{"compound": "MnLaSbO6", "space_group": "P312, trigonal", "system": "(11-20)-oriented surface, 10.2 Å thick layer", "method": "DFT (PBEsol)", "conduction band minimum below the vacuum level [eV]": 5.03}
{"compound": "AlGaO3", "space_group": "R32, rhombohedral", "system": "(10-11)-oriented surface, outermost layer O, subsurface Al, from the bulk band edges", "method": "hybrid DFT (HSE06)", "conduction band minimum below the vacuum level [eV]": 3.16}